Computed values

[the study of a defect in DD-RSH-CAM (with r²SCAN+rVV10's lattice and size correction)] In3AsP2 (Cc), In on P's site: defect's donor level by DD-RSH-CAM, below the conduction-band bottom = 0.55 eV, defect's acceptor level by DD-RSH-CAM, above the valence-band top = 1.06 eV, defect's deepest level by DD-RSH-CAM, from the nearer band edge = 0.55 eV
[the study of a defect in DD-RSH-CAM (with r²SCAN+rVV10's lattice and size correction)] wurtzite CdS (P63mc), interstitial N: defect's donor level by DD-RSH-CAM, below the conduction-band bottom = 0.91 eV, defect's acceptor level by DD-RSH-CAM, above the valence-band top = 2.61 eV, defect's deepest level by DD-RSH-CAM, from the nearer band edge = 0.91 eV
[a hydrogen-like model (on r²SCAN's band mass)] MgTa₂N₄ (Cmcm), Hᵢ (remark: a hydrogen-like estimate): defect's donor level by DD-RSH-CAM, below the conduction-band bottom = 0.00 eV, defect's deepest level by DD-RSH-CAM, from the nearer band edge = 0.00 eV
[the study of a defect in DD-RSH-CAM (with r²SCAN's lattice and size correction)] LiNb₃O₈ (P2₁/c), Nbᵢ: defect's donor level by DD-RSH-CAM, below the conduction-band bottom = 0.97 eV, defect's acceptor level by DD-RSH-CAM, above the valence-band top = 4.91 eV, defect's deepest level by DD-RSH-CAM, from the nearer band edge = 1.95 eV